First-principles data

At the r²SCAN level, ZnHg2Te3 [Cmc21] shows a cell volume (24 atoms) of 792.1 Å³ and a volume per atom of 33.01 Å³.